DFT results

With r²SCAN + SOC, we obtain for FeSbTe in P2/m a MAE/V of 1.74 MJ/m³ and a MCA energy of 0.72 meV per magnetic atom.